Calculated properties

Calculations on the (100) surface plane of Na₃AsS₄ (space group I-43m) with r²SCAN yield a surface ionization energy of 6.26 eV.

With r2SCAN+U, we obtain for the (11-1) surface plane of MgMn₂O₄ (space group Cm) (terminated by half a layer of Mg over 2 O, from the bulk band edges) a surface ionization energy of 4.62 eV.

With r²SCAN, we obtain for the (001) surface plane of Sc₂TiO₅ (space group Cmcm) (20.0 Å thick layer) a surface ionization energy of 7.63 eV.

With HSE06, we obtain for the (114) surface plane of CuGa₃As₂Se₂ (space group P-4m2) (terminated by CuGa₃As₂Se₂ over CuGa₃As₂Se₂, from the bulk band edges) a surface ionization energy of 5.28 eV.

With HSE06, we obtain for the (110) surface plane of Sr₂CrNbO₆ (space group Fm-3m) (terminated by half a layer of O over Sr₂CrNbO₂, from the bulk band edges) a surface ionization energy of 6.61 eV.

With r²SCAN, we obtain for the (101) surface plane of MgBeSi₂P₄ (space group I-4) (terminated by Mg over P and Si, from the bulk band edges) a surface ionization energy of 4.85 eV.

Calculations on the (11-20) surface of BeCd3S2Te2 (space group R3m) (4.2 Å film) with HSE12 yield a surface ionization energy of 6.54 eV.

Calculations on the (010) surface plane of Ca₂NdFeO₆ (space group Pc) with r²SCAN (remark: 4f levels left out) yield a surface ionization energy of 5.25 eV.

With HSE06, we obtain for an ultrathin sheet of MnNiS₄ (remark: doubtful) an ionization potential of 6.04 eV.

Calculations on the (001) surface plane of C₁₆H₁₂CdN₁₀S₂ (space group P-1) (terminated by H over CH, H, half a layer of C, half a layer of C, N, C and C, from the bulk band edges) with r2SCAN+rVV10 yield a surface ionization energy of 5.01 eV.

With r²SCAN, we obtain for the (11-1) surface of HfSnO4 (space group P2/c) a surface ionization energy of 7.20 eV.

With r²SCAN, we obtain for the (110) surface plane of rutile MgF₂ (space group P4₂/mnm) a surface ionization energy of 9.29 eV.